{"compound": "α-barium dichromate", "method": "r2SCAN+U", "calculated band gap Eg [eV]": 2.93}
{"compound": "KMgPCl6", "space_group": "P312", "system": "(10-10) in-plane biaxial strain of +1.2%", "method": "LDA", "calculated band gap Eg [eV]": 3.07}
{"compound": "Ba2GeBi5", "space_group": "I4mm", "method": "r2SCAN+rVV10", "calculated band gap Eg [eV]": 0.00}
{"compound": "Ag2SnGeTe4", "space_group": "Fmm2", "method": "r2SCAN+rVV10", "calculated band gap Eg [eV]": 0.00}
{"compound": "Ag2ClF2(001)", "space_group": "Fddd", "system": "4.7 Å thick film", "method": "MS-PBEl", "calculated band gap Eg [eV]": 0.00}
{"compound": "C7H8N2", "space_group": "I-4", "method": "HSE06", "calculated band gap Eg [eV]": 4.62}
{"compound": "NaAlGeSe4", "space_group": "I-4", "method": "HSE06", "calculated band gap Eg [eV]": 2.96}
{"compound": "RbKF3", "space_group": "Imma", "method": "HSE06", "calculated band gap Eg [eV]": 2.77}
{"compound": "Cu3(SeO3)2F2", "space_group": "C2/m", "method": "HSE06", "calculated band gap Eg [eV]": 3.73}
{"compound": "antimony trioxide", "space_group": "P21/c", "system": "(010) in-plane biaxial strain of -2.4%", "method": "HSE06+D3(BJ)", "calculated band gap Eg [eV]": 3.30, "measured": "unstrained Sb2O3 (senarmontite, Fd-3m): band gap 4.2 eV"}
{"compound": "TaNb14In", "space_group": "P4/mmm", "method": "r²SCAN", "calculated band gap Eg [eV]": 0.00}
{"compound": "ZnBeSe2", "space_group": "Pmn21", "method": "HSE06", "calculated band gap Eg [eV]": 3.37}
{"compound": "K2BaTa2O7", "space_group": "I4/mmm", "system": "at the lattice parameters of K2SrTa2O7", "method": "HSE03", "calculated band gap Eg [eV]": 3.24}
{"compound": "Tl2AgYCl6", "space_group": "P21/c", "method": "r2SCAN+rVV10", "calculated band gap Eg [eV]": 3.97}
{"compound": "vanadium digermanide", "space_group": "I4/mmm", "method": "HISS", "calculated band gap Eg [eV]": 0.00}
{"compound": "Ca2SeCl2", "space_group": "R-3m", "method": "r2SCAN+rVV10", "calculated band gap Eg [eV]": 3.69}
{"compound": "CsLiSO3·2H2O", "space_group": "Cm", "method": "r²SCAN", "calculated band gap Eg [eV]": 5.01}
{"compound": "Y2AsSe", "space_group": "Pmmn", "method": "LDA", "calculated band gap Eg [eV]": 0.00}
{"compound": "Ta2Ir2InSb", "space_group": "I-42d", "method": "HSE06", "calculated band gap Eg [eV]": 1.40}
{"compound": "Y3Ag2Sn4", "space_group": "C2/m", "method": "r²SCAN", "calculated band gap Eg [eV]": 0.00}
{"compound": "Be2ZnS2Se", "space_group": "Cmc21", "method": "GLLB-SC", "calculated band gap Eg [eV]": 4.68}
{"compound": "Rh5Pt4", "space_group": "I4/mmm", "system": "under uniaxial strain of -0.75% in the [110] direction", "method": "r²SCAN", "calculated band gap Eg [eV]": 0.00}
{"compound": "PbCrF5", "space_group": "C2/c", "method": "r2SCAN+U", "calculated band gap Eg [eV]": 3.24}
{"compound": "GaSnIrS2", "space_group": "Cm", "method": "r²SCAN", "calculated band gap Eg [eV]": 0.96}
{"compound": "RbNb3VCl11", "space_group": "Pnma", "method": "HSE06", "calculated band gap Eg [eV]": 1.27}
{"compound": "Ir5RhSi4", "space_group": "C2/m", "system": "(001) in-plane biaxial strain of +3.6%", "method": "optB88-vdW", "calculated band gap Eg [eV]": 0.00}
{"compound": "CoNi3", "space_group": "R-3m", "method": "HSE06", "remark": "doubtful: the cell isn't fully relaxed", "calculated band gap Eg [eV]": 0.00}
{"compound": "Cs3Rb2KH6", "space_group": "C2/m", "method": "HSE06", "calculated band gap Eg [eV]": 3.43}
{"compound": "Sr2ScSb2", "space_group": "Ibam", "method": "HSE06", "calculated band gap Eg [eV]": 0.40}
{"compound": "LiSrSbS3", "space_group": "P21/c", "method": "r²SCAN", "calculated band gap Eg [eV]": 2.06}
{"compound": "Ti4C2BiSb", "space_group": "P-6m2", "method": "r²SCAN", "calculated band gap Eg [eV]": 0.00}
{"compound": "BaCF", "space_group": "C2/m", "method": "r²SCAN", "calculated band gap Eg [eV]": 3.57}